compound, space group, case, functional, result
SrMgH4, Cmc21, holes, r2SCAN + SOC, Seebeck coefficient S at T = 900 K and doping concentration 1e+18 cm⁻³ 658 uV/K; Seebeck coefficient S at T = 900 K and doping concentration 1e+19 cm⁻³ 461 uV/K; Seebeck coefficient S at T = 900 K and doping concentration 1e+20 cm⁻³ 272 uV/K; Seebeck coefficient S at T = 900 K and doping concentration 1e+21 cm⁻³ 124 uV/K
orthorhombic H2LiO4P, #33, holes in the valence band, HSE06 + SOC, Seebeck coefficient S at T = 900 K and doping concentration 1e+18 cm⁻³ 834 uV/K; Seebeck coefficient S at T = 900 K and doping concentration 1e+19 cm⁻³ 636 uV/K; Seebeck coefficient S at T = 900 K and doping concentration 1e+20 cm⁻³ 437 uV/K; Seebeck coefficient S at T = 900 K and doping concentration 1e+21 cm⁻³ 235 uV/K
Ca2HfZrO6, P21/c, holes, HSE06 + SOC, Seebeck coefficient S at T = 900 K and doping concentration 1e+18 cm⁻³ 854 uV/K; Seebeck coefficient S at T = 900 K and doping concentration 1e+19 cm⁻³ 656 uV/K; Seebeck coefficient S at T = 900 K and doping concentration 1e+20 cm⁻³ 459 uV/K; Seebeck coefficient S at T = 900 K and doping concentration 1e+21 cm⁻³ 271 uV/K
rhombohedral O3Rb2Sn2, #166, holes in the valence band, r2SCAN + SOC, Seebeck coefficient S at T = 900 K and doping concentration 1e+18 cm⁻³ 476 uV/K; Seebeck coefficient S at T = 900 K and doping concentration 1e+19 cm⁻³ 282 uV/K; Seebeck coefficient S at T = 900 K and doping concentration 1e+20 cm⁻³ 120 uV/K